DFT results

[r2SCAN+U] Fe11O12 in P-1, (010) surface, ending in O over Fe4O3: surface energy = 0.84 J m-2
[DFT-HSE06] Sc3Pd2Cu (10-10) in #164, 4.0 Å film (remark: doubtful: it includes the strain energy of another functional's geometry): surface energy = 1.43 J m-2
[r2SCAN+rVV10] Mg2(CH2O2N)(BO3) in #5, (11-1) surface plane (remark: may be polar): surface energy = 0.98 J m-2
[DFT-r2SCAN] NdNb2O6F in Imma, (110) surface: surface energy = 0.78 J m-2
[DFT-PBEsol] NbMo2O3 (100) in #123: surface energy = 1.78 J m-2
[DFT-r2SCAN] Be2SnSiP4 (110) in #82: surface energy = 1.08 J m-2
[DFT-r2SCAN] Sr4Ca5 (101) in #139, SrCa2 termination above Sr2Ca: surface energy = 0.46 J m-2
[DFT-PBEsol] SrCa2Mg2Ga2 (11-20) in #166, 9.7 Å film: surface energy = 0.77 J m-2
[HISS] ScTi3In3 (10-11) in #176, 7.8 Å film (remark: doubtful: it includes the strain energy of another functional's geometry): surface energy = 1.50 J m-2
[DFT-r2SCAN] CdMn2O4 in I41/amd, (103) surface (remark: may be polar): surface energy = 1.07 J m-2
[DFT-r2SCAN] HfRe in Pm-3m, (210) surface: surface energy = 2.91 J m-2
[DFT-r2SCAN] MnPd2Ag (112) in #139: surface energy = 1.31 J m-2
[DFT-r2SCAN] Zn3Te2S in P21, (101) surface: surface energy = 0.30 J m-2
[DFT-r2SCAN] Al23VTe13S23 (010) in #1 (remark: perhaps lowered by a distortion): surface energy = 0.54 J m-2
[r2SCAN+rVV10] TlNdP2S7 (010) in #14, S termination above TlS: surface energy = 0.46 J m-2
[DFT-r2SCAN] HfAl2 (100) in #227: surface energy = 1.85 J m-2
[DFT-r2SCAN] Mg2RhPt (111) in #225, a half-occupied layer of Rh termination above Mg: surface energy = 1.99 J m-2
[r2SCAN+rVV10] SnTe2 (0001) in #164: surface energy = 0.16 J m-2
[DFT-r2SCAN] BaGa2O(BO3)2 in R32, (01-12) surface, ending in O (out of OB) over B (out of OB) and O: surface energy = 1.42 J m-2
[SevenNet-0 (machine-learned potential)] FeCoPt (100) in #44, 5.3 Å film: surface energy = 2.11 J m-2
[PET-OMat-S (machine-learned potential)] YNi4Sn6 (001) in #121, 13.9 Å film: surface energy = 0.59 J m-2
[DFT-r2SCAN] PbHf7Zr8O32 (110) in #121: surface energy = 1.56 J m-2
[CHGNet 0.3.0 (machine-learned potential)] Ni2MnIn (110) in #225, 6.3 Å film: surface energy = 0.90 J m-2
[DFT-r2SCAN] Ca7Mg16BeF48 (010) in #8: surface energy = 0.70 J m-2
[DFT-r2SCAN] ErCu4Be (01-15) in #160: surface energy = 1.74 J m-2
[DFT-r2SCAN] beta-Er2Si2O7 (010), Er termination above 2 O: surface energy = 1.52 J m-2
[DFT-r2SCAN] BiTe (0001) in #166: surface energy = 0.04 J m-2
[DFT-r2SCAN] Hf2CuGe4 in Cmcm, (010) surface: surface energy = 1.32 J m-2
[DFT-r2SCAN] Sr2LaPt (101) in #129, a half-occupied layer of Sr termination above Pt: surface energy = 0.64 J m-2
[DFT-PBEsol] Y4Ru2Ag (0001) in #166, 7.7 Å film: surface energy = 1.05 J m-2
[DFT-r2SCAN] BeGa2O4 (10-1) in #11: surface energy = 0.77 J m-2
[DFT-r2SCAN] Y6AsN2S2 (110) in #12, 5.3 Å film: surface energy = 1.14 J m-2